First-principles data

Crystal, Space group, Functional, Remark, Mixing enthalpy with respect to F-43m ZnTe and F-43m BeTe [meV atom⁻¹]
ZnBe3Te4, "P-43m, cubic", r²SCAN+D4, doubtful: it includes the strain energy of another functional's geometry, 16.71